r2SCAN+rVV10 predicts that AgAuTe [I4_122, #98] has a volume of 24 Å³ per atom.